Q: What does r²SCAN give for double perovskite DyO$_{6}$SbSr$_{2}$?
A: The elastic constant C$_{11}$ is 241 GPa, the elastic constant C$_{12}$ is 116 GPa, the elastic constant C$_{13}$ is 89.5 GPa, the elastic constant C$_{22}$ is 242 GPa, the elastic constant C$_{23}$ is 79.5 GPa and the elastic constant C$_{33}$ is 273 GPa.

Task: estimate the r2SCAN+rVV10 result for AgPS$_{4}$ (space group P-1).
Answer: elastic constant C$_{11}$ 23.0 GPa, elastic constant C$_{12}$ 11.3 GPa, elastic constant C$_{13}$ 12.8 GPa, elastic constant C$_{22}$ 32.8 GPa, elastic constant C$_{23}$ 19.0 GPa and elastic constant C$_{33}$ 29.1 GPa

Q: What does r2SCAN+rVV10 give for C$_{12}$H$_{14}$CuN$_{4}$O$_{4}$ (space group Fdd2)?
A: The elastic constant C$_{11}$ is 31.6 GPa, the elastic constant C$_{12}$ is 23.6 GPa, the elastic constant C$_{13}$ is 6.1 GPa, the elastic constant C$_{22}$ is 43.6 GPa, the elastic constant C$_{23}$ is -0.7 GPa and the elastic constant C$_{33}$ is 16.1 GPa.

Task: estimate the r2SCAN+rVV10 result for C18H26N2O20Yb2 (space group P-1).
Answer: elastic constant C$_{44}$ 7.3 GPa, elastic constant C$_{55}$ 17.7 GPa, elastic constant C$_{66}$ 10.1 GPa, elastic constant C$_{14}$ -4.4 GPa, elastic constant C$_{15}$ 12.7 GPa and elastic constant C$_{16}$ 3.5 GPa

Task: estimate the r²SCAN result for AlCa$_{2}$Zn$_{3}$ (space group P6$_{3}$/mmc).
Answer: elastic constant C$_{11}$ 112 GPa, elastic constant C$_{12}$ 28.9 GPa, elastic constant C$_{13}$ 22.9 GPa, elastic constant C$_{33}$ 136 GPa and elastic constant C$_{44}$ 42.5 GPa

Task: estimate the r²SCAN result for AlY (space group Cmcm).
Answer: elastic constant C$_{11}$ 75.0 GPa, elastic constant C$_{12}$ 45.4 GPa, elastic constant C$_{13}$ 56.0 GPa, elastic constant C$_{22}$ 136 GPa, elastic constant C$_{23}$ 30.3 GPa and elastic constant C$_{33}$ 110 GPa

Q: What does r²SCAN give for In$_{7}$Mg$_{3}$ (space group C2/m)?
A: The elastic constant C$_{46}$ is 0.1 GPa.

Task: estimate the r²SCAN result for CrNi5 (space group Cmmm).
Answer: elastic constant C$_{44}$ 149 GPa, elastic constant C$_{55}$ 147 GPa and elastic constant C$_{66}$ 143 GPa

Task: estimate the r²SCAN result for ordered VW$_{0.25}$Mo$_{0.75}$ (space group Pmmm).
Answer: elastic constant C$_{11}$ 394 GPa, elastic constant C$_{12}$ 164 GPa, elastic constant C$_{13}$ 164 GPa, elastic constant C$_{22}$ 327 GPa, elastic constant C$_{23}$ 237 GPa and elastic constant C$_{33}$ 329 GPa

Q: What does r²SCAN give for Co$_{3}$ErGa$_{2}$ (space group P6/mmm)?
A: The elastic constant C$_{11}$ is 222 GPa, the elastic constant C$_{12}$ is 106 GPa, the elastic constant C$_{13}$ is 85.0 GPa, the elastic constant C$_{33}$ is 233 GPa and the elastic constant C$_{44}$ is 60.5 GPa.

Task: estimate the r²SCAN result for BaN$_{4}$Ta$_{2}$ (space group Cc).
Answer: elastic constant C$_{46}$ -0.2 GPa

Q: What does r2SCAN+rVV10 give for Bi2S6O21 (space group P-1)?
A: The elastic constant C$_{24}$ is -3.7 GPa, the elastic constant C$_{25}$ is -5.9 GPa, the elastic constant C$_{26}$ is 6.8 GPa, the elastic constant C$_{34}$ is -4.4 GPa, the elastic constant C$_{35}$ is -8.3 GPa and the elastic constant C$_{36}$ is -2.5 GPa.

Q: What does r2SCAN+rVV10 give for S$_{2}$Se$_{3}$Sn$_{6}$Te (space group C2/m)?
A: The elastic constant C$_{46}$ is -3.3 GPa.

Q: What does r2SCAN+rVV10 give for AsBaS$_{2}$ (space group P2$_{1}$/c)?
A: The elastic constant C$_{11}$ is 74.1 GPa, the elastic constant C$_{12}$ is 28.7 GPa, the elastic constant C$_{13}$ is 24.7 GPa, the elastic constant C$_{22}$ is 49.9 GPa, the elastic constant C$_{23}$ is 21.2 GPa and the elastic constant C$_{33}$ is 43.6 GPa.

Q: What does r2SCAN+rVV10 give for In$_{2}$Te$_{3}$ (space group C2/m)?
A: The elastic constant C$_{11}$ is 21.8 GPa, the elastic constant C$_{12}$ is 8.6 GPa, the elastic constant C$_{13}$ is 13.0 GPa, the elastic constant C$_{22}$ is 74.4 GPa, the elastic constant C$_{23}$ is 14.2 GPa and the elastic constant C$_{33}$ is 26.7 GPa.

Task: estimate the r²SCAN result for Bi$_{2}$CaO$_{6}$Pt (space group R3) (remark: elastically unstable).
Answer: elastic constant C$_{11}$ 152 GPa, elastic constant C$_{12}$ 133 GPa, elastic constant C$_{13}$ 64.8 GPa, elastic constant C$_{33}$ 109 GPa, elastic constant C$_{44}$ 39.9 GPa and elastic constant C$_{14}$ -10.1 GPa

Task: estimate the r²SCAN result for MnNi$_{4}$ (space group Immm).
Answer: elastic constant C$_{11}$ 311 GPa, elastic constant C$_{12}$ 174 GPa, elastic constant C$_{13}$ 72.2 GPa, elastic constant C$_{22}$ 253 GPa, elastic constant C$_{23}$ 156 GPa and elastic constant C$_{33}$ 329 GPa

Task: estimate the r²SCAN result for BiO$_{4}$Te (space group Cc).
Answer: elastic constant C$_{44}$ 43.5 GPa, elastic constant C$_{55}$ 49.7 GPa, elastic constant C$_{66}$ 44.1 GPa, elastic constant C$_{15}$ -0.6 GPa, elastic constant C$_{25}$ -1.5 GPa and elastic constant C$_{35}$ 12.0 GPa

Task: estimate the r²SCAN result for FeGe$_{2}$LaMn (space group I-4m2).
Answer: elastic constant C$_{11}$ 155 GPa, elastic constant C$_{12}$ 39.5 GPa, elastic constant C$_{13}$ 60.4 GPa, elastic constant C$_{33}$ 143 GPa, elastic constant C$_{44}$ 72.7 GPa and elastic constant C$_{66}$ 59.1 GPa

Task: estimate the r2SCAN+U result for LiMoO$_{2}$ (space group C2/m).
Answer: elastic constant C$_{11}$ 159 GPa, elastic constant C$_{12}$ 84.1 GPa, elastic constant C$_{13}$ 64.1 GPa, elastic constant C$_{22}$ 176 GPa, elastic constant C$_{23}$ 65.4 GPa and elastic constant C$_{33}$ 186 GPa

Task: estimate the r2SCAN+rVV10 result for P2S3 (space group P21/c).
Answer: elastic constant C$_{44}$ 10.6 GPa, elastic constant C$_{55}$ 30.7 GPa, elastic constant C$_{66}$ 3.4 GPa, elastic constant C$_{15}$ -1.0 GPa, elastic constant C$_{25}$ 1.8 GPa and elastic constant C$_{35}$ 0.7 GPa

Q: What does r2SCAN+rVV10 give for AlSbSe$_{4}$ (space group C2/m)?
A: The elastic constant C$_{44}$ is 40.0 GPa, the elastic constant C$_{55}$ is 11.8 GPa, the elastic constant C$_{66}$ is 4.9 GPa, the elastic constant C$_{15}$ is -2.7 GPa, the elastic constant C$_{25}$ is -0.9 GPa and the elastic constant C$_{35}$ is -13.2 GPa.

Task: estimate the r²SCAN result for Ba$_{2}$Ca$_{5}$Sr$_{4}$ (space group C2/m).
Answer: elastic constant C$_{44}$ 7.3 GPa, elastic constant C$_{55}$ 3.4 GPa, elastic constant C$_{66}$ 8.4 GPa, elastic constant C$_{15}$ -0.5 GPa, elastic constant C$_{25}$ 1.0 GPa and elastic constant C$_{35}$ -0.8 GPa

Q: What does r²SCAN give for Mg3PdGa (space group Pmmn)?
A: The elastic constant C$_{44}$ is 17.1 GPa, the elastic constant C$_{55}$ is 39.6 GPa and the elastic constant C$_{66}$ is 29.3 GPa.

Q: What does r²SCAN give for AlRh$_{3}$ (space group I4/mmm)?
A: The elastic constant C$_{11}$ is 326 GPa, the elastic constant C$_{12}$ is 206 GPa, the elastic constant C$_{13}$ is 189 GPa, the elastic constant C$_{33}$ is 349 GPa, the elastic constant C$_{44}$ is 146 GPa and the elastic constant C$_{66}$ is 132 GPa.

Task: estimate the r²SCAN result for Sc6Pt5Al (space group P2/m).
Answer: elastic constant C$_{46}$ -0.1 GPa

Task: estimate the r²SCAN result for As$_{2}$C$_{2}$Hf$_{3}$Ta (space group P3m1).
Answer: elastic constant C$_{11}$ 311 GPa, elastic constant C$_{12}$ 110 GPa, elastic constant C$_{13}$ 138 GPa, elastic constant C$_{33}$ 357 GPa, elastic constant C$_{44}$ 168 GPa and elastic constant C$_{14}$ -1.4 GPa

Q: What does r2SCAN+rVV10 give for CrSeTe (space group P2$_{1}$/m)?
A: The elastic constant C$_{11}$ is 74.4 GPa, the elastic constant C$_{12}$ is 35.1 GPa, the elastic constant C$_{13}$ is 24.8 GPa, the elastic constant C$_{22}$ is 93.6 GPa, the elastic constant C$_{23}$ is 29.4 GPa and the elastic constant C$_{33}$ is 47.2 GPa.

Task: estimate the r2SCAN+rVV10 result for In$_{2}$MnS$_{3}$Se (space group P1).
Answer: elastic constant C$_{44}$ 25.3 GPa, elastic constant C$_{55}$ 25.6 GPa, elastic constant C$_{66}$ 25.8 GPa, elastic constant C$_{14}$ 0.4 GPa, elastic constant C$_{15}$ -2.3 GPa and elastic constant C$_{16}$ 2.6 GPa

Q: What does r²SCAN give for CuH (space group P6$_{3}$mc)?
A: The elastic constant C$_{11}$ is 167 GPa, the elastic constant C$_{12}$ is 94.8 GPa, the elastic constant C$_{13}$ is 94.4 GPa, the elastic constant C$_{33}$ is 167 GPa and the elastic constant C$_{44}$ is 37.3 GPa.

Task: estimate the r²SCAN result for AuCu$_{4}$La (space group F-43m).
Answer: elastic constant C$_{11}$ 158 GPa, elastic constant C$_{12}$ 92.8 GPa and elastic constant C$_{44}$ 29.3 GPa

Task: estimate the r²SCAN result for Tb3Mn2C6 (space group P63/m).
Answer: elastic constant C$_{11}$ 251 GPa, elastic constant C$_{12}$ 125 GPa, elastic constant C$_{13}$ 57.6 GPa, elastic constant C$_{33}$ 295 GPa and elastic constant C$_{44}$ 49.8 GPa